Computed values

At the r2SCAN level, Mg8PdSi2 (space group C2/m) shows a reflectance (450 nm) of 68 %, a reflectance (550 nm) of 61 %, a reflectance (633 nm) of 60 % and a reflectance (650 nm) of 60 %. At the r2SCAN level, Mg8PtIn2 (space group Immm, orthorhombic) shows a reflectance (450 nm) of 75 %, a reflectance (550 nm) of 74 %, a reflectance (633 nm) of 71 % and a reflectance (650 nm) of 70 %. According to r2SCAN, YMg2Rh2 (space group P4/mbm, tetragonal) has a reflectance (450 nm) of 56 %, a reflectance (550 nm) of 53 %, a reflectance (633 nm) of 53 % and a reflectance (650 nm) of 52 %. At the r2SCAN level, MnNi2Al5 (space group I4/mmm, tetragonal) shows a reflectance (450 nm) of 55 %, a reflectance (550 nm) of 57 %, a reflectance (633 nm) of 58 % and a reflectance (650 nm) of 59 %. According to r2SCAN, Sc3MgPd2 (space group P4/mmm, tetragonal) has a reflectance (450 nm) of 33 %, a reflectance (550 nm) of 48 %, a reflectance (633 nm) of 56 % and a reflectance (650 nm) of 56 %. At the r2SCAN level, CaCu6O8 (space group Fm-3m, cubic) shows a reflectance (450 nm) of 28 %, a reflectance (550 nm) of 19 %, a reflectance (633 nm) of 24 % and a reflectance (650 nm) of 26 %. According to r2SCAN, Y3Cu4Sn4 (space group Immm, orthorhombic) has a reflectance (450 nm) of 49 %, a reflectance (550 nm) of 49 %, a reflectance (633 nm) of 47 % and a reflectance (650 nm) of 48 %. According to r2SCAN+U, Ba2NiReO6 (space group Fm-3m, cubic) has a reflectance (450 nm) of 20 %, a reflectance (550 nm) of 18 %, a reflectance (633 nm) of 16 % and a reflectance (650 nm) of 15 %. At the r2SCAN level, CaNi2Ga2 (space group I4/mmm) shows a reflectance (450 nm) of 50 %, a reflectance (550 nm) of 53 %, a reflectance (633 nm) of 60 % and a reflectance (650 nm) of 61 %.